Compound; Symmetry; Functional; Result
V3CSb; Cmcm; r2SCAN; unit cell volume (Z = 4) 274.6 Å³
ZrTiNb4Si12; P2; PBEsol; unit cell volume (18 atoms) 262.1 Å³
Rb3NbO8; I-42m; PBEsol; "unit cell volume 396.2 Å³; number of formula units Z 2"
InAl2Sb3; Imm2; PET-OMAD-S (machine-learned potential); "unit cell volume 369.4 Å³; number of atoms in the cell 12"